First-principles data

Calculations on LaCuTe₂ (space group P2₁/c) with DFT-HSE06 yield a theoretical least direct gap of 1.21 eV, a theoretical band gap with spin-orbit coupling of 0.95 eV and a theoretical least direct gap with spin-orbit coupling of 0.95 eV.

With dielectric-dependent PBE0, we obtain for a-TmO₁.₀₉N₀.₂₇ on top of Si (remark: a learned potential made the glass; this method failed its lab check; 4f levels left out) a theoretical insulator gap of 4.003 eV.

Calculations on the GaSe/HfNBr vdW heterojunction with HSE06 with r2SCAN's spin-orbit shift yield a theoretical lower sheet's gap of 2.97 eV and a theoretical upper sheet's gap of 2.98 eV.

Calculations on KPdPaSe₃ (space group Cmcm) with r2SCAN+rVV10 yield a hole mass (along a) of 0.68 m_e and a hole mass (along c) of 3.2 m_e.